[rVV10] C2 N2 Te4 in No. 14: unit cell volume = 927.7 Å³, number of formula units Z = 4
[r²SCAN] Al6 As1 Sb5 in No. 8: unit cell volume (Z = 2) = 680.7 Å³
[PBE] antiperovskite La3InN in Pm-3m: unit-cell volume = 135.9 Å³, number of formula units Z = 1
[r²SCAN] Ca2V2O7 in P-1: conventional cell volume = 289.0 Å³, number of atoms in the cell = 22
[PBEsol] Os1 Te1 Ti1 in No. 216: cell volume (Z = 4) = 226.2 Å³
[vdW-DF] Mg1 Pb1 Se1 Te1 in No. 160: cell volume V (hexagonal axes, 12 atoms) = 362.8 Å³
[r²SCAN+rVV10] O3 P4 S6 in No. 11: unit-cell volume = 545.5 Å³, number of formula units Z = 2, volume per atom = 20.98 Å³
[HSE06] Ta3Mo2Co in P4/mmm: cell volume (Z = 1) = 94.58 Å³
[r²SCAN] LuAgCd in P-62m: cell volume V (Z = 3) = 196.4 Å³, volume per atom = 21.82 Å³
[LDA] B1 Ga1 N1 P1 in No. 187: cell volume V (4 atoms) = 58.58 Å³, volume per atom = 14.64 Å³
[r²SCAN+D4] Al2 C1 in No. 166: volume of the conventional unit cell (hexagonal axes, Z = 3) = 109.5 Å³
[PBE] C1 N3 Nb3 V1 in No. 25: unit cell volume (Z = 1) = 83.75 Å³
[r²SCAN] η2-CuAl in No. 12: unit cell volume (20 atoms) = 273.8 Å³
[HSE06] La2 Li1 S8 Y3 in No. 1: volume of the conventional unit cell (14 atoms) = 301.8 Å³, volume per atom = 21.56 Å³
[PBEsol] Pd5Hg in C2/m: volume of the conventional unit cell (12 atoms) = 183.6 Å³, volume per atom = 15.30 Å³
[r²SCAN] B2 Mo1 O6 in No. 72: unit cell volume (Z = 4) = 401.0 Å³, volume per atom = 11.14 Å³
[PBEsol] Cs1 In1 O4 Rb1 Tl1 in No. 10: volume of the unit cell = 133.1 Å³, number of formula units Z = 1
[r²SCAN] Al1 Ga2 N2 P1 in No. 44: unit cell volume (Z = 2) = 164.6 Å³
[PBEsol] Al1 Hf2 Si2 in No. 71: unit cell volume (10 atoms) = 164.1 Å³
[HSE12+SOC] Sr2ZrAlO6 in Fm-3m: volume of the unit cell = 493.4 Å³, number of atoms in the cell = 40
[PBEsol] Co2 Fe1 Mn2 Ni7 in No. 6: unit cell volume (Z = 1) = 127.8 Å³
[PBEsol] Co1 Ni1 Si4 in No. 123: unit cell volume = 75.87 Å³, number of formula units Z = 1
[r²SCAN] Ag1 Al1 O2 in No. 194: unit cell volume (Z = 2) = 87.98 Å³, volume per atom = 11.00 Å³
[r²SCAN] NaScNp2O8 in Cmmm: unit cell volume = 319.7 Å³, number of atoms in the cell = 24, volume per atom = 13.32 Å³
[r²SCAN+U] Ag1 Co1 F6 in No. 2: cell volume V = 104.8 Å³, number of atoms in the cell = 8, volume per atom = 13.10 Å³
[r²SCAN] MgCdTe2 in Pmn21: cell volume V = 276.3 Å³, number of formula units Z = 2
[HSE06] Se3 Ta1 Tl1 in No. 186: unit cell volume = 283.0 Å³, number of atoms in the cell = 10
[MEAM (force field)] Cu4 Ni1 in No. 12: conventional cell volume (Z = 2) = 116.1 Å³
[r²SCAN] YMgCo in Cmcm: conventional cell volume = 263.8 Å³, number of formula units Z = 4, volume per atom = 21.98 Å³
[PBEsol] O5 Ta2 in No. 65: unit-cell volume = 193.5 Å³, number of formula units Z = 2
[r²SCAN] YMnAl2 in Cmcm: cell volume V = 309.7 Å³, number of formula units Z = 4
[HISS] Ni7 Pt1 Sn8 in No. 164: volume of the conventional unit cell = 273.0 Å³, number of atoms in the cell = 16